Computed values

SnBi2SrO6 (R3); DFT (r2SCAN); unit cell volume (hexagonal axes): 469.3 Å³; number of atoms in the cell: 30